First-principles data

Task: estimate the r²SCAN+rVV10 result for KPH2Cl8 in P-1.
Answer: nearest-neighbour bond length d(H–Cl) 1.30 Å, nearest-neighbour bond length d(P–Cl) 2.14 Å and nearest-neighbour bond length d(K–Cl) 3.34 Å

Task: estimate the r²SCAN+rVV10 result for UNaCl4 in C2/m.
Answer: nearest-neighbour bond length d(U–Cl) 2.71 Å and nearest-neighbour bond length d(Na–Cl) 2.81 Å

Q: What does r²SCAN give for InZnMg5 in P4/mmm?
A: The nearest-neighbour bond length d(Mg–Zn) is 2.76 Å, the dNN(Mg–Mg) is 3.14 Å and the nearest-neighbour bond length d(Mg–In) is 3.16 Å.

Q: What does r²SCAN give for Lu3NiRh2 in P4/mmm?
A: The nearest-neighbour bond length d(Lu–Ni) is 2.85 Å and the nearest-neighbour bond length d(Lu–Rh) is 2.88 Å.